Computed values

1. rhombohedral MgY$_{2}$HfO$_{6}$ (R$\bar{3}$, rhombohedral): GGA-PBEsol cell volume (hexagonal axes) 372.0 Å³, number of atoms in the cell 30
2. trigonal NaLiTiF$_{6}$ (P312, trigonal): SevenNet-0 (machine-learned potential) cell volume V (9 atoms) 108.2 Å³
3. tetragonal WPd$_{8}$ (I4/mmm, tetragonal): MACE-MPA-0 (machine-learned potential) unit cell volume (Z = 2) 276.6 Å³
4. Fe4Co2SiGe (P-4m2): r²SCAN cell volume V 89.16 Å³, number of formula units Z 1, volume per atom 11.14 Å³
5. Pt4GeSi (P4/mmm): r2SCAN-L volume of the conventional unit cell (6 atoms) 98.55 Å³
6. orthorhombic Lu$_{2}$Ir$_{5}$B$_{4}$ (Fmmm, orthorhombic): r²SCAN volume of the unit cell (Z = 4) 593.3 Å³
7. CdZnS2 (P3m1): PET-OMat-S+D3(BJ) (machine-learned potential) cell volume V 177.9 Å³, number of formula units Z 2
8. tetragonal CaPt$_{2}$GaSi (P4/nmm, tetragonal): PET-MAD-S 1.6 (machine-learned potential) volume of the unit cell 181.7 Å³, number of formula units Z 2, volume per atom 18.17 Å³
9. orthorhombic LaYMn$_{2}$Ru$_{2}$P$_{4}$ (C222, orthorhombic): HSE unit cell volume 309.9 Å³, number of formula units Z 2
10. cubic titanium tetrabromide: r²SCAN cell volume V 1512 Å³, number of formula units Z 8
11. cubic CoNi$_{3}$Se$_{4}$ (P$\bar{4}$3m, cubic): DFT-LDA unit cell volume 135.3 Å³, number of atoms in the cell 8
12. TiMnO$_{3}$-II: rigid-ion Morse (force field) volume of the unit cell (hexagonal axes) 322.6 Å³, number of atoms in the cell 30